DFT-r2SCAN run on monoclinic MgV2O6 (space group C2/c) finished: vibrational entropy (50 K) = 12.6 J/(mol K), vibrational entropy (100 K) = 42.3 J/(mol K), vibrational entropy (200 K) = 110.7 J/(mol K), vibrational entropy (298 K) = 168.3 J/(mol K), vibrational entropy (600 K) = 297.0 J/(mol K), vibrational entropy (1000 K) = 403.2 J/(mol K); vs experimental value: MgV2O6 (C2/m): standard entropy 160.8 J/(mol K) (298 K)
r2SCAN+rVV10 run on trigonal MgCdSeS (space group P3m1) finished: vibrational entropy (50 K) = 21.2 J/(mol K), vibrational entropy (100 K) = 51.6 J/(mol K), vibrational entropy (200 K) = 102.0 J/(mol K), vibrational entropy (298 K) = 137.2 J/(mol K), vibrational entropy (600 K) = 204.0 J/(mol K), vibrational entropy (1000 K) = 254.4 J/(mol K)